First-principles data

crystal; symmetry; theory; result
SbMoN; P4/nmm; MACE-MPA-0 (machine-learned potential); conventional cell volume (6 atoms) 104.0 Å³
AlIn₂SbAs₂; I4̄m2, No. 119; PET-OMAD-S (machine-learned potential); "unit cell volume (Z = 2) 338.9 Å³; volume per atom 28.24 Å³"